Computed values

crystal & method & remark & density [g/cm³] & Young's modulus [GPa] & mean coordination of the cations & mean bond length [Å] & formation energy [eV/atom] \\
\hline
amorphous Al59B36Si5 oxide & r2SCAN+rVV10 & a learned potential made the glass & 2.727 & 113.418 & 4.104 & 1.691 & -2.939 \\